An In substitutional on Cd (In_{Cd}) in CuCdGaS3 in Cm (at the defect's most favorable μ limit) was studied in r²SCAN with HSE06 band edges, where its formation energy with Fermi level at valence band top (charge +1) equals -0.59 eV, its formation energy with Fermi level at valence band top (charge 0) equals 0.81 eV and its formation energy with Fermi level at valence band top (charge -1) equals 2.79 eV.
Within r²SCAN with HSE06 band edges, O on F's site in ZnPtF6 in R-3 (in the growth that favours it most) is found to have a formation energy with Fermi level at valence band top (charge +1) of 0.57 eV, a formation energy with Fermi level at valence band top (charge 0) of 1.62 eV and a formation energy with Fermi level at valence band top (charge -1) of 4.79 eV.
Within r²SCAN with HSE06 band edges, a Cl substitutional on S (Cl_{S}) in Na6MgS4 in P63mc (6c site at fractional coordinates (0.19, 0.81, 0.6), growth optimized for forming this defect) is found to have a formation energy with Fermi level at valence band top (charge +1) of -2.09 eV and a formation energy with Fermi level at valence band top (charge 0) of 1.40 eV.
A Li substitutional on Sr (Li_{Sr}) in strontium germanate in P-1 (2i site, fractional coordinates 0.42, 0.84, 0.99, growth regime where this defect forms most readily) was studied in r²SCAN with HSE06 band edges (remark: further charges may be stable), where its formation energy with Fermi level at valence band top (charge 0) equals 2.05 eV and its formation energy with Fermi level at valence band top (charge -1) equals 3.63 eV.
Within r²SCAN with HSE06 band edges, O on F's site in Ba2WO3F4 in Cc (site 4a at 0.19 0.08 0.89, in the growth that favours it most) is found to have a formation energy with Fermi level at valence band top (charge 0) of 1.99 eV and a formation energy with Fermi level at valence band top (charge -1) of 4.07 eV.
A F substitutional on O (F_{O}) in tetragonal yttrium niobate in I41/a (at the defect's most favorable μ limit) was studied in r²SCAN with HSE06 band edges, where its formation energy with Fermi level at valence band top (charge +1) equals -3.05 eV and its formation energy with Fermi level at valence band top (charge 0) equals 1.08 eV.
Within r²SCAN+rVV10 with HSE06 band edges, a C substitutional on Sb (C_{Sb}) in Ga4GeSb2Te in I-42m (at the defect's most favorable μ limit) is found to have a formation energy with Fermi level at valence band top (charge 0) of 2.19 eV and a formation energy with Fermi level at valence band top (charge -1) of 2.21 eV.
A C substitutional on N (C_{N}) in MgMoN2 in P63/mmc (at the defect's most favorable μ limit) was studied in r²SCAN with HSE06 band edges, where its formation energy with Fermi level at valence band top (charge 0) equals 0.81 eV and its formation energy with Fermi level at valence band top (charge -1) equals 0.83 eV.
Within r²SCAN with HSE06 band edges, a Fe substitutional on Zn (Fe_{Zn}) in 6H-zinc sulfide in P63mc (2b position, (x, y, z) = (1/3, 2/3, 0.83), growth chemical potentials giving the defect its lowest E_form) (remark: further charges may be stable) is found to have a formation energy with Fermi level at valence band top (charge +1) of -0.85 eV, a formation energy with Fermi level at valence band top (charge 0) of 0.26 eV and a formation energy with Fermi level at valence band top (charge -1) of 3.11 eV.
A Nb substitutional on Zr (Nb_{Zr}) in Zr3Sn2Se8 in C2/m (Wyck. 4h, x/a = 0, y/b = 0.26, z/c = 0.5, allowed chemical potentials that minimize the defect's E_f) was studied in r²SCAN+rVV10 with HSE06 band edges, where its formation energy with Fermi level at valence band top (charge +1) equals 0.12 eV, its formation energy with Fermi level at valence band top (charge 0) equals 0.60 eV and its formation energy with Fermi level at valence band top (charge -1) equals 1.31 eV.
Within r²SCAN with HSE06 band edges, interstitial Sc (Sc_{i}) in Y2ScN3 in P-3m1 (at the defect's most favorable μ limit) (remark: further charges may be stable) is found to have a formation energy with Fermi level at valence band top (charge 0) of 3.50 eV.
Within r²SCAN with HSE06 band edges, Br on S's site in FeSbS in P21/c (in the growth that favours it most) is found to have a formation energy with Fermi level at valence band top (charge +1) of 1.06 eV, a formation energy with Fermi level at valence band top (charge 0) of 1.76 eV and a formation energy with Fermi level at valence band top (charge -1) of 3.02 eV.